DFT results

[DFT (PBEsol)] Sr₂ScBiO₆ (strontium scandium bismuth oxide) (R-3): ΔE_f = -2.52 eV atom⁻¹
[optPBE-vdW] SrCu₂Se₄ (strontium copper selenide) (I4₁/a): ΔE_f = -0.61 eV atom⁻¹
[r2SCAN meta-GGA] La₂Pd₃ZnSb₄ (lanthanum palladium zinc antimonide) (P-4m2): ΔE_f = -0.85 eV atom⁻¹
[r2SCAN meta-GGA] Ag₃Mg₂P₅O₁₆ (P2/c): ΔE_f = -2.17 eV atom⁻¹
[DFT (PBEsol)] hafnium silicate (HfSiO₄) (P6₃mc): ΔE_f = -3.05 eV atom⁻¹ [expt.: HfSiO4 (hafnon (zircon structure), I41/amd): formation enthalpy = -2050.6 kJ/mol, or -3.5422 eV/atom (298 K, drop solution calorimetry)]
[HSE06 hybrid DFT] Mg2AuGaS4 (I-42m): ΔE_f = -1.01 eV atom⁻¹
[r2SCAN+rVV10] KTlZnBr₄ (potassium thallium zinc bromide) (P2₁/m): ΔE_f = -1.30 eV atom⁻¹
[r2SCAN+D3(BJ)] Cs₂GeCl₅Br (I4mm) (remark: doubtful: it includes the strain energy of another functional's geometry): ΔE_f = -1.68 eV atom⁻¹
[BEEF-vdW] Cs₂MgCdAs₂ (cesium magnesium cadmium arsenide) (P-4m2): ΔE_f = -0.54 eV atom⁻¹
[r2SCAN meta-GGA] MgCdS₂ (magnesium cadmium sulfide) (I-42d): ΔE_f = -1.23 eV atom⁻¹
[DFT (PBEsol)] Zn3STe2 (P3m1): ΔE_f = -0.48 eV atom⁻¹
[SG4] In₅GaP₄Sb₂ (C222): ΔE_f = -0.08 eV atom⁻¹